With GGA-PBEsol, we obtain for Ta14SiGe (Cmmm) a unit-cell volume (32 atoms) of 553.3 Å³.

Calculations on Cu3ZrZn2 (P-3m1) with GGA-PBEsol yield a unit cell volume of 84.42 Å³ and a number of formula units Z of 1.

With r2SCAN meta-GGA, we obtain for Pt2Cd2SeTe3 (I4/mmm) a cell volume V of 373.3 Å³ and a number of formula units Z of 2.

Calculations on WPd2In (P4/mmm) with GGA-PBEsol yield a conventional cell volume (Z = 1) of 63.67 Å³.

With GGA-PBE, we obtain for HfZrTi2O8 (P1) a cell volume V of 130.7 Å³, a number of formula units Z of 1 and a volume per atom of 10.89 Å³.

With r2SCAN+rVV10, we obtain for Na2BaH4 (Cmcm) a conventional cell volume of 457.8 Å³, a number of formula units Z of 4 and a volume per atom of 16.35 Å³.

With DFT-LDA, we obtain for Si4Ge3C (P-43m) a cell volume of 141.9 Å³, a number of formula units Z of 1 and a volume per atom of 17.74 Å³.

With vdW-DF2, we obtain for Na2V2Br5Cl (Amm2) (remark: not the ground state) a cell volume V (20 atoms) of 620.6 Å³ and a volume per atom of 31.03 Å³.

With HISS, we obtain for Ti6Al2C (P4/mmm) a cell volume (9 atoms) of 136.4 Å³.

With GGA-PBEsol, we obtain for Cs2Y2Hg2Se3S3 (Cm) a conventional cell volume (24 atoms) of 706.3 Å³.

Calculations on rhombohedral bismuth with r2SCAN meta-GGA yield a unit cell volume (hexagonal axes, 6 atoms) of 219.6 Å³ and a volume per atom of 36.61 Å³.

With r2SCAN meta-GGA, we obtain for Sc4ZrN2 (I4/mmm) a cell volume V (14 atoms) of 233.2 Å³.